Simulation summary

formula  space group  method  remark  result
rhombohedral InVC2  R3m, rhombohedral  GGA-PBEsol  -  unit cell volume (hexagonal axes) 163.5 Å³; number of atoms in the cell 12; volume per atom 13.63 Å³
trigonal SrMg2N2  P-3m1, trigonal  HSE  -  unit cell volume 71.25 Å³; number of formula units Z 1
mazorite (Ba3P2O8)  -  AM05  -  unit cell volume (hexagonal axes) 569.7 Å³; number of formula units Z 3
monoclinic CrMoSe4  Pm, monoclinic  r²SCAN+rVV10  -  unit cell volume (Z = 1) 122.0 Å³; volume per atom 20.34 Å³
MgZn3Te4  P-43m  HSE  -  unit cell volume 241.5 Å³; number of formula units Z 1; volume per atom 30.18 Å³
OsBi6O12  R-3  CHGNet 0.3.0 (machine-learned potential)  -  unit cell volume (hexagonal axes) 907.4 Å³; number of atoms in the cell 57
Ti5O9  P4/m  r²SCAN+U  -  unit cell volume (14 atoms) 170.0 Å³; volume per atom 12.14 Å³
orthorhombic Hf2TaSn  Cmcm, orthorhombic  MACE-MPA-0 (machine-learned potential)  -  unit cell volume 326.1 Å³; number of atoms in the cell 16; volume per atom 20.38 Å³
wurtz-kesterite Cu2ZnSiS4  -  HSE  -  unit cell volume 293.3 Å³; number of formula units Z 2; volume per atom 18.33 Å³
trigonal SnTa2O6  P-31m, trigonal  r²SCAN  -  unit cell volume 126.6 Å³; number of atoms in the cell 9
tetragonal Pt2CuAl  P4/mmm, tetragonal  DFT-LDA  -  unit cell volume (4 atoms) 53.28 Å³; volume per atom 13.32 Å³
rhombohedral GdTlSe2  R-3m, rhombohedral  GGA-PBEsol  -  unit cell volume (hexagonal axes) 339.5 Å³; number of atoms in the cell 12
ZrNbSi2O7  C2  GGA-PBEsol  doubtful: the cells may be in different spin or electronic states, so their differences needn't come from the stated change  unit cell volume 260.3 Å³; number of formula units Z 2
tetragonal Ti3Nb3W2Al4  I4/mmm, tetragonal  optB86b-vdW  -  unit cell volume (24 atoms) 392.1 Å³; volume per atom 16.34 Å³
orthorhombic ErSi  Cmcm, orthorhombic  vdW-DF3-opt2  -  unit cell volume 164.8 Å³; number of atoms in the cell 8; volume per atom 20.60 Å³
Hg3As4O8  P21/c  r²SCAN+rVV10  -  unit cell volume 507.9 Å³; number of formula units Z 2; volume per atom 16.93 Å³
monoclinic Zr4SiN3  P2/m, monoclinic  PET-MAD-S 1.6 (machine-learned potential)  -  unit cell volume 111.5 Å³; number of formula units Z 1
Al7P4Sb3  R3m  GGA-PBEsol  -  unit cell volume (hexagonal axes, 42 atoms) 1005 Å³
α-TiCl3  -  rev-vdW-DF2  -  unit cell volume (hexagonal axes) 534.9 Å³; number of atoms in the cell 24
tetragonal ordered Mo0.5W0.5O3  P4/n, tetragonal  HSE  -  unit cell volume (16 atoms) 220.3 Å³; volume per atom 13.77 Å³
grandidierite (MgAl3SiO6(BO3))  -  r²SCAN  -  unit cell volume (Z = 4) 653.4 Å³
InGaAs2  Cm  HSE  -  unit cell volume 410.2 Å³; number of atoms in the cell 16
ScInS3  I41/amd  HSE  -  unit cell volume 1872 Å³; number of formula units Z 16
rhombohedral NaNO3  R32, rhombohedral  vdW-DF-cx  -  unit cell volume (hexagonal axes, 15 atoms) 196.9 Å³